When Li2AcBSe3S (space group Cm, no. 8) is calculated with PET-OMat-S+D3(BJ) (machine-learned potential), the conventional cell volume (Z = 2) is 320.1 Å³.
We ran DFT-r2SCAN on OsNCl4 (space group Cmc2_1, no. 36) and found that its unit cell volume (24 atoms) is 650.9 Å³.
When PbGa2O4 (space group Ama2) is calculated with DFT-PBEsol, the volume of the conventional unit cell (28 atoms) is 421.4 Å³.
When SrInSnBr5 (space group P2_1/c, no. 14) is calculated with r2SCAN+rVV10, the cell volume V (Z = 4) is 990.1 Å³.